Zr at the Y position in YSbS₃ in P2₁/m was studied in r2SCAN+rVV10 with HSE06 band edges, where its (1+/0) charge transition level above the VBM equals 1.36 eV and its (1+/0) charge transition level below the CBM equals 0.02 eV.
Within HSE, a native Po interstitial in PoO₂ in Fm3̄m is found to have a (6+/4+) charge transition level above the VBM of 0.85 eV, a (6+/4+) charge transition level below the CBM of 1.73 eV, a (4+/2+) charge transition level above the VBM of 1.50 eV and a (4+/2+) charge transition level below the CBM of 1.09 eV.
Within r²SCAN, H at an interstitial site in a-HfSiO₄ (mean across sites) (remark: the same calculation in HSE06 failed its lab check; a learned potential made the glass) is found to have a (1+/0) charge transition level above the VBM of 4.26 eV, a (0/1-) charge transition level above the VBM of 2.00 eV and a (1+/1-) charge transition level above the VBM of 3.13 eV.
O vacancy in amorphous ZrO2 (mean over sites) was studied in HSE (remark: this method failed its lab check; a learned potential made the glass), where its (2+/1+) charge transition level above the VBM equals 4.25 eV, its (2+/1+) charge transition level below the CBM equals 0.96 eV, its (1+/0) charge transition level above the VBM equals 4.36 eV, its (1+/0) charge transition level below the CBM equals 0.85 eV, its (0/1-) charge transition level above the VBM equals 4.63 eV and its (0/1-) charge transition level below the CBM equals 0.58 eV.
Within HSE, Al at the Zn position in BeZnGe₂N₄ in I4̄ is found to have a (1+/0) charge transition level above the VBM of 3.79 eV and a (1+/0) charge transition level below the CBM of 0.04 eV.
A native H interstitial in CsN₂H₅ in Pnma was studied in r2SCAN with HSE06 band edges, where its (1+/1-) charge transition level above the VBM equals 3.14 eV.
Si at the B position in Ba₂BN₂F in Pnma was studied in r2SCAN with HSE06 band edges, where its (1+/0) charge transition level above the VBM equals 1.18 eV, its (1+/0) charge transition level below the CBM equals 2.52 eV, its (0/1-) charge transition level above the VBM equals 1.97 eV, its (0/1-) charge transition level below the CBM equals 1.72 eV and its (1-/2-) charge transition level above the VBM equals 3.51 eV.
N at an interstitial site in a-TiO₂ (mean across sites) was studied in HSE (remark: this method failed its lab check; a learned potential made the glass), where its (1+/0) charge transition level above the VBM equals 2.35 eV, its (1+/0) charge transition level below the CBM equals 1.90 eV, its (0/1-) charge transition level above the VBM equals 2.92 eV, its (0/1-) charge transition level below the CBM equals 1.32 eV, its (1-/2-) charge transition level above the VBM equals 3.77 eV and its (1-/2-) charge transition level below the CBM equals 0.47 eV.
As at the Se position in AlSiSe₃ in P3̄1m was studied in HSE, where its (1+/0) charge transition level above the VBM equals 0.78 eV, its (1+/0) charge transition level below the CBM equals 1.74 eV, its (0/1-) charge transition level above the VBM equals 0.95 eV and its (0/1-) charge transition level below the CBM equals 1.56 eV.
C on Si's site next to interstitial F in zinc-blende SiGe in F-43m (an ordered alloy) was studied in HSE (remark: C_Si–F_i(+1) can rearrange into a lower defect; C_Si–F_i(-1) can rearrange into a lower defect), where its (1+/1-) charge transition level above the VBM equals 0.63 eV and its (1+/1-) charge transition level below the CBM equals 0.46 eV.
Within HSE, Sn at the Bi position in Ta₂Bi₂CaO₉ in Cmc2₁ is found to have a (1+/1-) charge transition level above the VBM of 2.47 eV and a (1+/1-) charge transition level below the CBM of 1.78 eV.
Within DD-RSH-CAM, a native Al interstitial in Al₂Ca₃O₆ in I4/mmm (remark: further charges may be stable) is found to have a (3+/2+) charge transition level above the VBM of 4.50 eV, a (3+/2+) charge transition level below the CBM of 1.39 eV, a (2+/1+) charge transition level above the VBM of 4.85 eV and a (2+/1+) charge transition level below the CBM of 1.04 eV.
Within DD-RSH-CAM, Li on Sr's site in SrZr4(AsO4)6 in R-3 is found to have a (0/1-) charge transition level above the VBM of 2.74 eV and a (0/1-) charge transition level below the CBM of 6.24 eV.
Li at the Zn position in BaZnBO₃F in P6̄ was studied in r2SCAN with HSE06 band edges (remark: further charges may be stable), where its (0/1-) charge transition level above the VBM equals 1.61 eV and its (0/1-) charge transition level below the CBM equals 3.87 eV.
Within DD-RSH-CAM, a Ti-on-Sr antisite in Ti₂Sr₅N₆ in C2/c (8f site, fractional coordinates 0.16, 0.38, 0.72) (remark: further charges may be stable) is found to have a (2+/1+) charge transition level above the VBM of 2.17 eV, a (2+/1+) charge transition level below the CBM of 0.91 eV and a (1+/0) charge transition level above the VBM of 2.77 eV.
Within DD-RSH-CAM, a Ta-on-Li antisite in M-Ta₃LiO₈ is found to have a (4+/3+) charge transition level above the VBM of 4.69 eV, a (4+/3+) charge transition level below the CBM of 1.39 eV, a (3+/2+) charge transition level above the VBM of 5.02 eV and a (3+/2+) charge transition level below the CBM of 1.06 eV.
Within r²SCAN, S at the N position next to Be at the Al position in wurtzite AlN in P6₃mc is found to have a (1+/0) charge transition level above the VBM of -0.17 eV.
Within HSE, a vacant P site in ordered CdSnAs₀.₅P₁.₅ in C2 (Wyckoff position 4c at (0.25, 0.26, 0.74)) (remark: further charges may be stable) is found to have a (1+/0) charge transition level above the VBM of 0.53 eV, a (1+/0) charge transition level below the CBM of 0.44 eV, a (0/1-) charge transition level above the VBM of 0.82 eV and a (0/1-) charge transition level below the CBM of 0.15 eV.
Within r2SCAN with HSE06 band edges, Be vacancy in HgBeSe2 in I-42d is found to have a (2+/0) charge transition level above the VBM of 0.39 eV, a (2+/0) charge transition level below the CBM of 1.47 eV, a (0/2-) charge transition level above the VBM of 0.61 eV and a (0/2-) charge transition level below the CBM of 1.25 eV.
Within DD-RSH-CAM, N at the Te position in CdCu₂SiTeSe₃ in Cm is found to have a (0/1-) charge transition level above the VBM of 0.06 eV and a (0/1-) charge transition level below the CBM of 1.72 eV.
A native Nb interstitial in Nb₂O₁₄S₃ in Pna2₁ was studied in HSE, where its (2+/1+) charge transition level above the VBM equals 3.12 eV, its (2+/1+) charge transition level below the CBM equals 1.63 eV, its (1+/0) charge transition level above the VBM equals 3.33 eV and its (1+/0) charge transition level below the CBM equals 1.42 eV.
H at an interstitial site in Ge₃SeS₂ in P2₁/m was studied in HSE, where its (1+/1-) charge transition level above the VBM equals 0.48 eV and its (1+/1-) charge transition level below the CBM equals 0.42 eV.
Within r2SCAN with HSE06 band edges, interstitial H in zircon-type ScPO4 in I41/amd is found to have a (1+/1-) charge transition level above the VBM of 4.81 eV and a (1+/1-) charge transition level below the CBM of 1.89 eV.
Within r2SCAN with HSE06 band edges, a vacant Al site in ordered In₀.₂₅Al₀.₇₅P in P4̄3m is found to have a (3+/1+) charge transition level above the VBM of 0.58 eV, a (3+/1+) charge transition level below the CBM of 1.83 eV, a (1+/1-) charge transition level above the VBM of 1.23 eV, a (1+/1-) charge transition level below the CBM of 1.18 eV, a (1-/2-) charge transition level above the VBM of 1.35 eV and a (1-/2-) charge transition level below the CBM of 1.06 eV.
Within r²SCAN, Al on Zn's site next to a vacancy of In in InGaZnO4 in P2/m (an ordered alloy) (remark: Al_Zn–v_In can rearrange into a lower defect) is found to have a (1-/2-) charge transition level above the VBM of 0.45 eV.
H at an interstitial site in BeZnTe₂ in Pmn2₁ was studied in r2SCAN+rVV10 with HSE06 band edges, where its (1+/1-) charge transition level above the VBM equals 0.43 eV and its (1+/1-) charge transition level below the CBM equals 2.14 eV.
Within DD-RSH-CAM, interstitial Ge in Mg2GeO4 in Fd-3m (remark: further charges may be stable) is found to have a (4+/2+) charge transition level above the VBM of 3.32 eV, a (4+/2+) charge transition level below the CBM of 3.89 eV, a (2+/0) charge transition level above the VBM of 5.13 eV and a (2+/0) charge transition level below the CBM of 2.08 eV.
Within HSE, Li on Ca's site in Ca2(Se2O5)(SeO3) in P-1 (site 2i at 0.21 0.34 0.04) is found to have a (1+/1-) charge transition level above the VBM of 0.99 eV and a (1+/1-) charge transition level below the CBM of 3.94 eV.
S on F's site in Sn3F8 in P21/c (site 4e at 0.31 0.04 0.14) was studied in HSE (remark: further charges may be stable), where its (3+/2+) charge transition level above the VBM equals 0.35 eV, its (3+/2+) charge transition level below the CBM equals 4.15 eV, its (2+/1+) charge transition level above the VBM equals 0.81 eV, its (2+/1+) charge transition level below the CBM equals 3.69 eV, its (1+/1-) charge transition level above the VBM equals 1.67 eV and its (1+/1-) charge transition level below the CBM equals 2.83 eV.
Within HSE, Pr on Mg's site in clinoenstatite (MgSiO3) in P21/c (site 4e at 0.24 0.01 0.46) (remark: 4f levels left out) is found to have a (1+/1-) charge transition level above the VBM of 5.77 eV and a (1+/1-) charge transition level below the CBM of 0.96 eV.
Within HSE, a Se-on-Al antisite in Al₂Se₃ in Cc (Wyckoff site 4a, x = 0, y = 0.07, z = 0) (remark: further charges may be stable) is found to have a (0/1-) charge transition level above the VBM of 0.62 eV, a (0/1-) charge transition level below the CBM of 2.27 eV, a (1-/3-) charge transition level above the VBM of 1.87 eV and a (1-/3-) charge transition level below the CBM of 1.02 eV.
Within HSE, Zr at the Sc position in cubic ScN (remark: further charges may be stable) is found to have a (1+/0) charge transition level above the VBM of 0.92 eV and a (1+/0) charge transition level below the CBM of 0.00 eV.